Formula; Space group; Functional; Volume of the conventional unit cell (hexagonal axes) [Å³]; Number of atoms in the cell
IrRhS3; R-3, No. 148; r²SCAN+rVV10; 486.9; 30